First-principles data

Calculations on PtHfIrO6 (P42nm) with DFT (r2SCAN) yield a unit cell volume (Z = 2) of 206.1 Å³ and a volume per atom of 11.45 Å³. Calculations on Na3Li2RuO4 (C2) with SevenNet-0 (machine-learned potential) yield a conventional cell volume of 269.2 Å³, a number of formula units Z of 2 and a volume per atom of 13.46 Å³.